First-principles data

With an independent-particle absorption spectrum (r²SCAN, shifted to HSE06's gap), we obtain for monoclinic ScTa(PO4)2(SO4) (Cc, no. 9) a calculated height of the onset of absorption above the band gap of 0.28 eV, a birefringence at 589 nm of 0.013 and a refractive index at 589 nm of 1.70.

Calculations on Cu2BeSiTe4 (I-4) with an independent-particle absorption spectrum (r²SCAN, shifted to HSE06's gap) yield a calculated height of the onset of absorption above the band gap of 0.54 eV, a birefringence at 589 nm of 0.041 and a refractive index at 589 nm of 3.67.